First-principles data

Mg2SeTe in R-3m, no. 166 by r²SCAN -> second-order elastic constant C11 109 GPa, second-order elastic constant C12 31.7 GPa, second-order elastic constant C13 30.2 GPa, second-order elastic constant C33 110 GPa, second-order elastic constant C44 37.7 GPa, second-order elastic constant C14 -2.7 GPa
As2BaSb2Sr in Pm, no. 6 by r2SCAN+rVV10 -> second-order elastic constant C44 17.7 GPa, second-order elastic constant C55 28.0 GPa, second-order elastic constant C66 27.5 GPa, second-order elastic constant C15 -5.8 GPa, second-order elastic constant C25 -0.9 GPa, second-order elastic constant C35 1.8 GPa
Ir7Si in Fm-3m, no. 225 by r²SCAN -> second-order elastic constant C11 569 GPa, second-order elastic constant C12 245 GPa, second-order elastic constant C44 245 GPa
Ba3Mo2O9Ti in C2, no. 5 by r2SCAN+U and PBEsol+U -> second-order elastic constant C46 -1.1 GPa